## Ag6F2SSe (#1)
HSE06 + SOC results
undoped electrical conductivity over relaxation time at 900 K: 0.0026 ×10¹⁸ per Ω m s

## CoHf3S6 (R-3)
r2SCAN meta-GGA results
E_form: -1.6 eV/atom

## Ga2Ni3Pt (#65)
r2SCAN meta-GGA results
remark: metallic, and in good metals electrons carry most of the heat
ratio of bulk modulus to shear modulus: 2.97
longitudinal sound velocity vL: 4.99 km s⁻¹
S-wave velocity VS: 2.41 km s⁻¹
mean acoustic wave velocity: 2.71 km s⁻¹
Debye temperature TD: 349 K
κph,min: 1.0 W m⁻¹ K⁻¹

## AgCeKS3 (#63)
r2SCAN+rVV10 results
G-modulus: 20.7 GPa
elastic modulus: 51.8 GPa
negative ratio of transverse to axial strain: 0.25
volumetric mass density: 4.29 g/cc
hydrostatic bulk modulus: 31.9 GPa
universal anisotropic index: 1.9